According to DFT-r2SCAN, tetragonal Ca2MgAu4Si3 (space group P-4m2, No. 115) has a free-carrier plasma energy without interband screening of 5.28 eV, a smallest principal Drude plasma energy ħω_p of 5.06 eV, a lowest plasmon energy ħω_pl of 13.82 eV, a localised surface plasmon Q factor (−ε1/ε2) for 633 nm light of 0.32, a total solar absorptance of an opaque surface of 39 % and a T_vis of a 10 nm film of 41 %.

According to DFT-r2SCAN, monoclinic Zn2In2F7 (space group C2/m, No. 12) has a T_vis of a 10 nm film of 94 %, a width of the hyperbolic region of 1.38 eV and an average interband dielectric loss factor ε″ over the 800–2500 nm band of 0.00.

At the DFT-r2SCAN level, Ca 2p in tetragonal CaCo2P2 (space group I4/mmm, No. 139) (reference: calcium, in space group 225) shows a binding energy with respect to EF of 344.89 eV, a core-level shift (CLS) of -1.31 eV, an initial-state BE shift of -1.92 eV and a screening contribution to the core-level shift of 0.61 eV.

At the r2SCAN+D3(BJ) level, a nanosheet of orthorhombic Sn2ZnO3 (space group Pmmn, No. 59) (1-layer slab) shows an energy of cleavage of 0.3 J m-2.

At the DFT-r2SCAN level, tetragonal BaAu2ZnIn (space group I-4m2, No. 119) shows a width of the hyperbolic region of 0.00 eV and an average interband dielectric loss factor ε″ over the 800–2500 nm band of 29.

According to DFT-HSE06, Au substituting for Ti (15-fold site) in Ti5Si3 (space group P63/mcm) (1 in 20) has a density of electronic states g(E) within roughly 0.4 eV on either side of the Fermi level of 0.425 states/eV per atom.

At the r2SCAN with spin–orbit coupling level, electrons in Ba2ZrS4 (space group I4/mmm) (remark: The undoped crystal's own electrons and holes change the coefficient by 10 μV/K or more up to 10¹⁸ per cm³ at 900 K, and the second set's often at heavier doping and lower temperature too. Those values hang on the gap, and on giving electrons and holes the same relaxation time. r2SCAN usually makes a gap too narrow. HSE06 gives these bands a gap of 1.35 eV) shows a Seebeck coefficient at 600 K and a carrier concentration of 1e+18 cm⁻³ of -512 μV K⁻¹, a Seebeck coefficient at 600 K and a carrier concentration of 1e+19 cm⁻³ of -314 μV K⁻¹ and a Seebeck coefficient at 600 K and a carrier concentration of 1e+20 cm⁻³ of -121 μV K⁻¹.

At the r2SCAN+rVV10 level, Ca5In4Sb5 (space group P4nc) shows a Sb 5p-band center vs. EF (occupied states) of -1.90 eV.

According to DFT-HSE06, RbBaGaF6 (space group P-31c) has a calculated E_gap of 8.1 eV.

According to DFT-r2SCAN, orthorhombic ZnInAlO4 (space group Cmcm, No. 63) (temperature: 600 K) has a κ_lat of 7.8 W/m·K, a κL (isotopically pure) of 7.9 W/m·K, a polycrystalline lattice thermal conductivity (100 nm grain size) of 5.2 W/m·K, a phononic thermal diffusivity of 2.4 mm²/s, a CV per unit volume of 3.30 MJ/(m³ K) and a heat-capacity-weighted phonon–phonon linewidth in per cent of frequency of 3.4.

According to EAM (force field), tetragonal Fe2CoPt2Ni (space group P4mm, No. 99) has a mean atomic volume of 12 Å³/atom.

According to DFT-HSE06, S vacancy in 4H-SnS2 (space group P63mc) (site 2a at 0 0 0.12) (remark: further charges may be stable) has an ε(+/2+) − Ev of 1.29 eV, an Ec − ε(+/2+) of 0.86 eV, an ε(0/+) − Ev of 1.33 eV and an Ec − ε(0/+) of 0.82 eV.

At the DFT-r2SCAN level, monoclinic Ba3Mg2In4 (space group C2/m, No. 12) shows a real part ε1 of the complex permittivity for 633 nm light of -2.1 and an absorptive part ε2 of the complex permittivity for 633 nm light of 14.

According to DFT-r2SCAN, LaAu3Al3 (space group Pmmn) has a number of electrons in occupied 5d states per La atom of 2.3, a La 5d-band center vs. EF (occupied states) of -2.78 eV, a number of electrons in occupied 4f states per La atom of 0.2, a La 4f-band center vs. EF (occupied states) of -2.14 eV, a number of electrons in occupied 5d states per Au atom of 9.6 and an Au 5d-band center vs. EF (occupied states) of -5.52 eV.

According to PBEsol with spin–orbit coupling, hexagonal iridium (space group P63/mmc, No. 194) has an a-axis resistivity at 300 K of 8.8 μΩ·cm and a resistivity parallel to c at 300 K of 11 μΩ·cm. In experiments on Ir (Fm-3m), the resistivity is 5.3 μΩ cm (293 K). In experiments on Ir (phase not stated), the resistivity is 4.7 μΩ cm (around room temperature).

According to CHGNet 0.3.0 (machine-learned potential), rhombohedral Sr2MoRhO6 (space group R-3, No. 148) has a wavenumber of the lowest-lying optical phonon at the Brillouin zone centre (negative if imaginary) of -38.14 cm-1.

At the DFT-r2SCAN level, monoclinic Ag2Cl2F (space group Cc, No. 9) shows a F local moment of 0.07 μ_B.

At the DFT-r2SCAN level, cubic Nb2WMn (space group Fm-3m, No. 225) shows a reflectivity (450 nm) of 56 %, a reflectivity (550 nm) of 64 %, a reflectivity (633 nm) of 67 % and a reflectivity (650 nm) of 67 %.

According to r2SCAN+U shifted to the HSE06 gap, monoclinic Na2UO3 (space group C2/m, No. 12) has a calculated absorption threshold measured from the band-gap energy of 0.11 eV, an E_onset (direct absorption, α = 10/μm) of 3.63 eV, a direct optical absorption coefficient α at λ = 589 nm of 0.00 per μm and a theoretical maximum power conversion efficiency of a 0.5 μm thick solar cell from direct absorption of 8.9 %.

At the DFT-r2SCAN level, a neutral Cu vacancy in hexagonal Pt9Cu3B5 (space group P-62m, No. 189) shows a ΔM_tot per vacancy of 0.00 μ_B.

According to r2SCAN shifted to the HSE06 gap, tetragonal SrGe2P2 (space group P42mc, No. 105) has a calculated absorption threshold measured from the band-gap energy of 0.91 eV, an E_onset (direct absorption, α = 10/μm) of 2.31 eV, a direct optical absorption coefficient α at λ = 589 nm of 3.4 per μm and a theoretical maximum power conversion efficiency of a 0.5 μm thick solar cell from direct absorption of 11.8 %.

At the DFT-r2SCAN level, Y6GaSe2S3 (space group C2/m) shows a shortest Y–S distance of 2.78 Å, a shortest Y–Ga distance of 2.81 Å and a shortest Y–Se distance of 2.90 Å.

At the DFT-HSE06 level, Na3MnV3S8 (space group R-3m) shows a calculated lowest direct bandgap of 0.90 eV.

At the DFT-r2SCAN level, TiN (space group P63/mmc) shows an electric field gradient (EFG) Vzz at titanium nuclei of -2.23 ×10²¹ V/m², a η of the EFG at Ti of 0.00, an absolute value of eQV_zz/h at the titanium nucleus of 13.3 MHz, a highest-frequency Ti NQR line of 2.86 MHz, an electric field gradient (EFG) Vzz at nitrogen nuclei of 0.61 ×10²¹ V/m² and a η of the EFG at N of 0.00.

According to DD-RSH-CAM, LiCaScF6 (space group P3) has a calculated E_gap of 13.3 eV.

At the DFT-HSE06 level, triclinic C7H12N2O3 (space group P-1, No. 2) shows a calculated E_gap of 5.7 eV.

At the r2SCAN+rVV10 level, the (201) surface of tetragonal Al2TeO6 (space group P42/mnm, No. 136) shows a surface energy of 1.9 J m-2.

At the optB88-vdW level, orthorhombic molybdenum boron carbide (space group Cmcm, No. 63) shows a G (polycrystalline average) of 178 GPa, an effective isotropic Young modulus Y of 449 GPa, an isotropic transverse contraction ratio of 0.261, an elastic constant C11 of 516 GPa, an elastic constant C12 of 206 GPa and an elastic constant C13 of 212 GPa. As measured, Mo2BC (Cmcm) has a Young's modulus of 460 GPa (orthorhombic).

At the HSE06+BSE level, tetragonal NaH2N (space group P-421m, No. 113) (biaxially strained by -0.5% in the (001) plane) shows an electron–hole binding energy of the lowest direct excitonic state of 0.876 eV, a photon energy of the first optically allowed exciton resonance of 3.196 eV and a n at 589 nm including e–h interaction of 1.850.

At the DFT-r2SCAN level, cubic La12Fe6Bi (space group Im-3, No. 204) shows an interstitial electron count per f.u. of 0.39.

According to r2SCAN+rVV10, orthorhombic La5GaBi2 (space group Pbam, No. 55) has a bulk resistivity times mean free path along the axis where the product is largest of 52.3 ×10⁻¹⁶ Ω m² and a degree of transport spin polarisation of 10 %.

According to DFT-r2SCAN, a neutral Ge vacancy in 4H-Ge (space group P63/mmc) (site 4e at 0 0 0.09, Ge-rich) has a defect formation energy of 2.3 eV. When Ge (Fd-3m) is measured, the vacancy formation energy is 2 eV (quenching).